Simulation summary

When the (110) surface of CdInAlO4 (Imma) is calculated with r2SCAN (remark: with the H2O split), the adsorption energy of H2O on a metal or metalloid ion is -1.02 eV and the adsorption energy of H2O on a metal or metalloid ion less that of NH3 is -0.07 eV.